First-principles data

Q: What does r²SCAN give for Ba3In2(PO4)4 (space group P2_1/c, No. 14)?
A: The vibrational entropy (50 K) is 50 J/(mol K), the vibrational entropy (100 K) is 155 J/(mol K), the vibrational entropy (200 K) is 348 J/(mol K), the vibrational entropy (298 K) is 505 J/(mol K), the vibrational entropy (600 K) is 850 J/(mol K) and the vibrational entropy (1000 K) is 1142 J/(mol K).

Task: estimate the r²SCAN result for Bi3In5S12 (space group C2/m, No. 12).
Answer: vibrational entropy (50 K) 108 J/(mol K), vibrational entropy (100 K) 264 J/(mol K), vibrational entropy (200 K) 522 J/(mol K), vibrational entropy (298 K) 702 J/(mol K), vibrational entropy (600 K) 1036 J/(mol K) and vibrational entropy (1000 K) 1288 J/(mol K)